| formula | symmetry | case | functional | remark | energy of H2's fragments side by side in RPBE [eV] |
|---|---|---|---|---|---|
| AlFe$_{2}$Si$_{3}$ | P4/nmm | (001) surface | RPBE | on (001), nearest to Al and Si | -1.11 |
| NpAs | Fm-3m | (100) surface | RPBE | on (100), nearest to Np | 1.00 |